First-principles data

Q: What does r2SCAN meta-GGA give for helium at an interstitial site (He_i) in Sc3Cu2ZnN (Fd-3m)?
A: The Eb of one added He atom is -1.69 eV, the change in cell volume induced by one extra helium atom is 1.5 Å3 and the net spin moment change of the simulation cell after inserting one helium atom is 0.00 μB.

Q: What does r2SCAN meta-GGA give for helium at an interstitial site (He_i) in thortveitite (Sc2Si2O7) (C2/m)?
A: The Eb of one added He atom is -0.80 eV, the change in cell volume induced by one extra helium atom is 2.1 Å3 and the net spin moment change of the simulation cell after inserting one helium atom is 0.00 μB.